DFT results

Mg5S3Se2 (space group R3m, no. 160) / LDA / conventional cell volume (hexagonal axes) 712.7 Å³ / number of formula units Z 3 / volume per atom 23.76 Å³
intermetallic Nb6PtAl (space group Pm-3, no. 200) / PBE / cell volume V 139.5 Å³ / number of formula units Z 1
cubic zirconia (space group Fm-3m, no. 225) / r2SCAN / conventional cell volume 131.8 Å³ / number of formula units Z 4
Zn4SSeTe2 (space group P3m1, no. 156) / MACE-MPA-0 (machine-learned potential) / cell volume 207.5 Å³ / number of formula units Z 1
rubidium cerium iron sulfide (RbCeFeS3) (space group Cmcm, no. 63) / r2SCAN+rVV10 / volume of the conventional unit cell (Z = 4) 631.2 Å³ / volume per atom 26.30 Å³
cobalt manganese sulfide (CoMnS2) (space group Pmc2_1, no. 26) / r2SCAN+rVV10 / volume of the conventional unit cell 309.4 Å³ / number of atoms in the cell 16 / volume per atom 19.34 Å³
dicobalt boride (space group I4/mcm, no. 140) / r2SCAN / volume of the unit cell (12 atoms) 103.2 Å³ / volume per atom 8.600 Å³
strontium molybdenum sulfide (SrMoS4) (space group I4_1/a, no. 88) / LDA+U / unit cell volume 577.5 Å³ / number of formula units Z 4
potassium niobium oxide (KNbO2) (space group P-6m2, no. 187) / r2SCAN / unit-cell volume (4 atoms) 50.44 Å³ / volume per atom 12.61 Å³
cobalt tin germanide (Co2SnGe2) (space group P-3m1, no. 164) / HSEsol / volume of the conventional unit cell 72.55 Å³ / number of formula units Z 1
CsFeO(SeO3) (space group P2_1, no. 4) / PBE / unit cell volume (Z = 2) 327.2 Å³ / volume per atom 23.37 Å³
silver phosphate (space group P-3m1, no. 164) / r2SCAN / conventional cell volume (Z = 2) 221.0 Å³
hafnium titanium nitride (Hf3TiN4) (space group P4/mmm, no. 123) / r2SCAN / unit cell volume 89.34 Å³ / number of formula units Z 1 / volume per atom 11.17 Å³
calcium gallium arsenide (Ca3Ga3As4) (space group P-3m1, no. 164) / r2SCAN / unit cell volume (10 atoms) 233.4 Å³
Sn4AsI5 (space group C2/m, no. 12) / HSE06 / conventional cell volume (20 atoms) 768.8 Å³
Rb4YAc3O8 (space group R-3m) / r2SCAN / unit cell volume (hexagonal axes, Z = 3) 973.9 Å³
zirconium titanium niobium silicide (Zr2TiNbSi4) (space group Pm, no. 6) / r2SCAN / cell volume (8 atoms) 130.8 Å³
Ge2ScGaTe5 (space group P3m1) / LDA / cell volume 238.9 Å³ / number of atoms in the cell 9
intermetallic BaAgAl6 (space group P4/mmm, no. 123) / SOGGA / unit cell volume (Z = 1) 166.8 Å³
MgCu (space group Pm-3m) / r2SCAN+rVV10 / cell volume V 30.04 Å³ / number of formula units Z 1
In3GaAs2Bi2 (space group P-4m2) / PBEsol+D3 / cell volume V (8 atoms) 250.3 Å³
Sc2AsSe (space group C2/m, no. 12) / SG4 / unit cell volume (Z = 2) 157.3 Å³
lithium tellurite (space group Cc, no. 9) / PET-OMat-S (machine-learned potential) / volume of the unit cell 311.0 Å³ / number of atoms in the cell 24
HfV2O7 (space group Pa-3) / r2SCAN / volume of the conventional unit cell 698.5 Å³ / number of atoms in the cell 40 / volume per atom 17.46 Å³